Simulation summary

cubic lithium orthovanadate (Li3VO4) [P-43m, #215]
functional: r2SCAN+U
conventional cell volume: 83.60 Å³
number of formula units Z: 1
volume per atom: 10.45 Å³

monoclinic CoO4Te [P21/c, #14]
functional: DFT (r2SCAN)
unit cell volume (12 atoms): 132.8 Å³

hexagonal tungsten carbide (WC) [P63mc, #186]
functional: DFT (r2SCAN)
volume of the unit cell: 101.1 Å³
number of formula units Z: 4

rhombohedral Cd2SSe [R3m, #160]
functional: DFT (PBE)
unit cell volume (hexagonal axes): 332.1 Å³
number of formula units Z: 3
volume per atom: 27.68 Å³

delta′-niobium nitride [P63/mmc, #194]
functional: optB88-vdW
conventional cell volume (4 atoms): 43.11 Å³

NaTl2LaF6 [C2/c]
functional: r2SCAN+rVV10
volume of the unit cell (40 atoms): 706.8 Å³

tetragonal AuCdZr2 [P4mm, #99]
functional: SevenNet-0 (machine-learned potential)
unit cell volume: 84.68 Å³
number of formula units Z: 1

TaMo5 [P2/m]
functional: DFT (PBEsol)
conventional cell volume: 93.97 Å³
number of atoms in the cell: 6
volume per atom: 15.66 Å³

trigonal I6Li2Th [P-31c, #163]
functional: r2SCAN+rVV10
volume of the conventional unit cell (Z = 2): 666.5 Å³

ThCo2Ge2 [I4/mmm]
functional: DFT (r2SCAN)
unit cell volume: 166.8 Å³
number of atoms in the cell: 10

orthorhombic C4HfNbTi2 [Cmmm, #65]
functional: DFT (PBEsol)
unit cell volume (Z = 2): 172.9 Å³

IrRhAl2 [P4/mmm]
functional: PET-OMat-S (machine-learned potential)
cell volume V: 54.43 Å³
number of formula units Z: 1

monoclinic F5GaZr [P21/c, #14]
functional: DFT (r2SCAN)
volume of the conventional unit cell (28 atoms): 400.1 Å³

rhombohedral Lu6O12Te [R-3, #148]
functional: MACE-MPA-0+D3(BJ) (machine-learned potential)
cell volume V (hexagonal axes): 720.4 Å³
number of atoms in the cell: 57

orthorhombic Ru6Si5Ti [Cmmm, #65]
functional: DFT (r2SCAN)
volume of the unit cell: 303.2 Å³
number of formula units Z: 2
volume per atom: 12.63 Å³

orthorhombic CsF7Lu2 [Cmmm, #65]
functional: hybrid DFT (HSE06)
conventional cell volume: 344.0 Å³
number of formula units Z: 2